Computed values

trigonal Tl2IrF6 (P-3m1) was studied in r2SCAN, where its total spin moment equals 0.00 μB/formula unit.
rhombohedral Gd2CCl (R-3m) was studied in r2SCAN, where its net magnetic moment equals 14.63 μB per formula unit.